Computed values

formula & symmetry & case & method & result \\
\hline
TlEuS2 & R-3m & neutral Eu vacancy, Eu-rich & r2SCAN+rVV10 & defect formation energy (no ionic relaxation) 8.54 eV; ΔM$_{tot}$ 6.3 μB \\
Zr$_2$CoSi$_2$ & C2/m, no. 12 & neutral zirconium-site vacancy (V$_\text{Zr}$), site 4i at 0.0 0 0.17, Zr-rich & r2SCAN & defect formation energy (no ionic relaxation) 4.28 eV; ΔM$_{tot}$ 0.3 μB \\
CrB-type calcium monosilicide & Cmcm, no. 63 & neutral silicon-site vacancy (V$_\text{Si}$), Si-rich & r2SCAN & defect formation energy (no ionic relaxation) 2.09 eV \\
V$_4$CP$_2$ & P$\bar{6}$2m, no. 189 & neutral carbon-site vacancy (v$_\text{C}$), C-rich & r2SCAN & defect formation energy (no ionic relaxation) 2.04 eV \\